Calculated properties

We ran r²SCAN+rVV10 on La4BiSeS2 (P2/m) and found that its centroid of the occupied Bi 6p PDOS (EF = 0) is -2.24 eV, its Se 4p electron count per atom (filled states) is 4.5, its centroid of the occupied Se 4p PDOS (EF = 0) is -4.05 eV, its S 3p electron count per atom (filled states) is 4.5 and its centroid of the occupied S 3p PDOS (EF = 0) is -4.65 eV. When CaLa2Pd (Pnma) is calculated with DFT-PBEsol (remark: without LO-TO splitting), the top zone-centre optical mode is 167 cm-1. We ran DFT-r2SCAN on BaPd2Ga (P63/mmc) and found that its mean atoms-in-molecules (AIM) basin volume for Ba is 28.6 Å³, its mean atoms-in-molecules (AIM) basin volume for Pd is 23.4 Å³ and its mean atoms-in-molecules (AIM) basin volume for Ga is 19.2 Å³. When B(Ge)–P(Si) in zinc-blende Si0.5Ge0.5 (ordered alloy phase) is calculated with DFT-HSE06 (remark: P_Si(+1) can rearrange into a lower defect), the association energy (energy cost of separating the pair) for EF at the VBM is 0.23 eV, the association energy (energy cost of separating the pair) for EF at midgap is 0.23 eV, the association energy (energy cost of separating the pair) for EF at the CBM is 0.23 eV and the association energy (energy cost of separating the pair) for neutral pair from neutral constituents is 1.32 eV. When Ba2BiBr (R-3m) (lattice parameters set to Ba2BiI values) is calculated with DFT-HSE06, the calculated lowest direct bandgap is 1.547 eV, the Voigt–Reuss–Hill shear modulus is 7.13 GPa, the Young's modulus (Voigt–Reuss–Hill average) is 18.30 GPa, the elastic stiffness constant C11 is 30.77 GPa, the elastic stiffness constant C12 is 10.70 GPa and the elastic stiffness constant C13 is 6.74 GPa. When RbAcSn2Cl8 (P-1) is calculated with r²SCAN+rVV10, the E_above_hull is 78 meV/atom, the E_coh is 3.77 eV per atom, the calculated density is 4.09 g/cm^3 and the heat of formation with spin-orbit effects included is -1.923 eV per atom. We ran DFT-r2SCAN on Sr3Ga4Al2 (C2/m) and found that its C_abs/V of a small sphere in water (400–700 nm) is 13 μm²/μm³ and its C_abs/V of a small sphere in water (700–1350 nm) is 4.8 μm²/μm³. We ran DFT-r2SCAN on La2PTe (R-3m) and found that its cell length a is 4.376 Å and its lattice parameter c is 22.35 Å.